First-principles data

* SrGeSeO6 (space group P312), evaluated at temperature T = 600 K: r2SCAN meta-GGA size of cubic forces relative to harmonic forces in per cent for classical thermal motion 16, 4ph percentage of the scattering rate of heat-carrying modes 9, coherence contribution to lattice thermal conductivity in percent 7